Computed values

Y3FeZn in C2/m, #12 / r2SCAN meta-GGA / conventional cell volume (Z = 4): 501.0 Å³
CaMnF6 in C2/m / r2SCAN+rVV10 (remark: doubtful: it relaxed to a cell whose proportions differ from the given one's by over 8%) / conventional cell volume (16 atoms): 230.6 Å³
Li4AmZrN4 in P-3m1, #164 / r2SCAN meta-GGA / conventional cell volume (10 atoms): 107.7 Å³ / volume per atom: 10.77 Å³
W2NiPt3 in Pmmn / r2SCAN meta-GGA / conventional cell volume: 174.0 Å³ / number of formula units Z: 2 / volume per atom: 14.50 Å³
BiMnO3 in R3 / DFT (PBE) (remark: not the ground state) / conventional cell volume (hexagonal axes): 383.6 Å³ / number of formula units Z: 6
RaPb in Cmcm, #63 / r2SCAN meta-GGA / conventional cell volume (8 atoms): 361.0 Å³ / volume per atom: 45.13 Å³
InAlBP3 in Pmn21, #31 / PET-OMAD-S (machine-learned potential) / conventional cell volume: 220.3 Å³ / number of formula units Z: 2
HYSe2 in R3m, #160 / r2SCAN meta-GGA / conventional cell volume (hexagonal axes, Z = 3): 299.3 Å³ / volume per atom: 24.94 Å³